First-principles data

r2SCAN gives KBPO₄F (Cc, monoclinic) (evaluated at temperature T = 600 K) a phononic part of the thermal conductivity for heat flow along the crystallographic a axis of 2.5 W/mK, a κ_ph ∥ b of 2.4 W/mK and a lattice thermal conductivity κ_l in the c direction of 0.65 W/mK.
r2SCAN gives FeAsTe (P2₁/c, monoclinic) a 11 component of the elastic stiffness tensor in Voigt notation of 249 GPa, a 12 component of the elastic stiffness tensor in Voigt notation of 42.6 GPa, a 13 component of the elastic stiffness tensor in Voigt notation of 55.2 GPa, a 22 component of the elastic stiffness tensor in Voigt notation of 289 GPa, a 23 component of the elastic stiffness tensor in Voigt notation of 44.0 GPa and a 33 component of the elastic stiffness tensor in Voigt notation of 251 GPa.
r2SCAN predicts that ScZr₄In₅ (P4/mmm, tetragonal) (remark: metallic, and in good metals electrons carry most of the heat) has a Pugh ratio (K/G) of 1.80, a longitudinal wave speed c_L of 4.69 km/s, a shear sound velocity of 2.65 km/s, an average sound velocity of 2.94 km/s, a Debye temperature (Θ_D) of 313 K and a theoretical minimum κ_L of 0.71 W/mK.
r2SCAN gives Ti₂PdC (Cmcm, orthorhombic) a number of electrons in occupied 3d states per Ti atom of 2.8, a titanium 3d band centre (filled states only, Fermi level at zero) of -2.42 eV, a number of electrons in occupied 4d states per Pd atom of 9.3, a palladium 4d band centre (filled states only, Fermi level at zero) of -3.42 eV, a number of electrons in occupied 2p states per C atom of 3.4 and a carbon 2p band centre (filled states only, Fermi level at zero) of -3.50 eV.
HSE06+SOC gives Bi4GeTe6S (P-3m1) an intrinsic carrier conc. (T = 300 K) of 9.7e+17 per cm³, an intrinsic carrier conc. (T = 600 K) of 6.6e+18 per cm³ and an intrinsic carrier conc. (T = 900 K) of 2e+19 per cm³.
derived from AMSET without the carriers' screening of phonons (r²SCAN's bands fitted to HSE06's, with spin-orbit coupling), and from the phonons' Boltzmann equation (r²SCAN) gives BaTa₂Se₄ (Pbcm, orthorhombic) (temperature: 300) a p-type zT_max at 600 K with κ_lat extrapolated from 300 K of 0.4.
r²SCAN+rVV10 gives Sr3Ce2HfAs6 (C2/m) a mean Bader basin volume V_Bader of Sr of 19.6 Å^3, a mean Bader basin volume V_Bader of Ce of 20.4 Å^3, a mean Bader basin volume V_Bader of Hf of 15.1 Å^3 and a mean Bader basin volume V_Bader of As of 34.8 Å^3.
PBEsol gives Mg₂GeSiO₆ (Cc, monoclinic) (+2.4% strain applied along the [001] axis) an E_strained − E_unstrained of 3.446 meV atom⁻¹ and a longitudinal stress in uniaxial tension (+) or compression (−) of 4.594 GPa.
r2SCAN predicts that BiRhSbO6 (P-31c) has a magnetic moment per atom of 0.11 μB/atom.
HSE06 gives Rb₃NaCe₂Te₆ (C2/m, monoclinic) a calculated band gap E_g of 1.45 eV.
r²SCAN with HSE06 band edges predicts that a vacant Si site (Va_Si) in orthorhombic inverse perovskite Ca₃SiO (Pnma, orthorhombic) (remark: further charges may be stable) has an E(2+/+) - E_VBM of 0.60 eV, an E_CBM - E(2+/+) of 0.01 eV, an E(+/0) - E_VBM of 0.61 eV and an E_CBM - E(+/0) of 0.00 eV.
r2SCAN gives Ca₂Ni₃Si₂ (C2/m, monoclinic) a DOS at E_F of 0.49 per eV per atom.
r2SCAN predicts that a slab cut parallel to the (110) plane of Ru₂CoCuAl₄ (~8 Å thick, outermost Al replaced by Ir) has a density of states N(E) averaged over approximately E_F ± 0.2 eV of 0.618 states/eV per atom, a spin polarization around the Fermi energy of -8.75 % and a maximum atom-resolved spin moment of 1.950 μ_B.
r2SCAN gives La₃Ru₂Ga₇ (Cmmm, orthorhombic) a lanthanum 5d density of states at the Fermi energy per eV per lanthanum atom of 0.86, a lanthanum 4f density of states at the Fermi energy per eV per lanthanum atom of 0.090, a ruthenium 4d density of states at the Fermi energy per eV per ruthenium atom of 0.73, a gallium 4s density of states at the Fermi energy per eV per gallium atom of 0.013 and a gallium 4p density of states at the Fermi energy per eV per gallium atom of 0.21.
r2SCAN predicts that sillenite Bi₁₂TiO₂₀ has an energy above the convex hull of 0.0 meV atom⁻¹, a crystal binding energy relative to isolated atoms of 4.18 eV per atom, a density of 8.96 g/cm3 and a formation enthalpy with spin-orbit coupling of -1.329 eV per atom. When it is measured, the density is 9.1 g/cm³ (sillenite, single crystal, pycnometry).
r2SCAN gives MgZn₂SeTe₂ (P3m1, trigonal) a formation energy per atom of -0.77 eV per atom.
r²SCAN+rVV10 predicts that HgIn₃Br₃ (R-3, rhombohedral) has an energy above the convex hull of 60 meV atom⁻¹, a crystal binding energy relative to isolated atoms of 2.45 eV per atom, a density of 5.73 g/cm3 and a formation enthalpy with spin-orbit coupling of -0.564 eV per atom.
PBEsol+SOC predicts that Nb₃Te₂ (I4/mmm, tetragonal) has a room-temperature resistivity of 30.0 micro-ohm cm.
r²SCAN+rVV10 predicts that Y₂ScIn₃Se₆ (C2/m, monoclinic) has a Pugh ratio (K/G) of 1.70, a longitudinal wave speed c_L of 3.84 km/s, a shear sound velocity of 2.21 km/s, an average sound velocity of 2.45 km/s, a Debye temperature (Θ_D) of 243 K and a theoretical minimum κ_L of 0.51 W/mK.
r²SCAN+rVV10 with HSE06 band edges gives P63/mmc CrSb(10-10) on P-3m1 Ba3MgNb2O9(11-20) (remark: this method failed a lab check: a barrier's change between two metals on one substrate) an n-type Schottky barrier height of 0.22 eV and a p-type Schottky barrier height of 4.04 eV.
r2SCAN gives AlSiC2 (P-4m2) an rms Fermi velocity of 5.76 10⁵ m/s, an a-axis plasma frequency of 5.32 eV, a plasma frequency for light polarized along b of 5.32 eV and an intraband plasma frequency for c-axis polarisation of 1.86 eV.
EAM (force field) gives PtAu₃ (Pmmm, orthorhombic) a V/N of 17.5 A^3/atom.
r2SCAN predicts that tetragonal double perovskite Sr₂ZnWO₆ has a median photon energy hν for optical transitions of 8.149 eV.
PBEsol gives Y3ZrO (Pm-3m) a free-carrier plasma energy averaged over all directions of 3.494 eV, a ρ × λ (directional average) of 12.79 10⁻¹⁶ Ω m², a Hill-averaged Poisson ratio of 0.292, a longitudinal acoustic velocity (polycrystalline average) of 4.824 km/s, a polycrystalline shear wave velocity of 2.615 km/s and a Debye temperature from elastic constants of 311.2 K.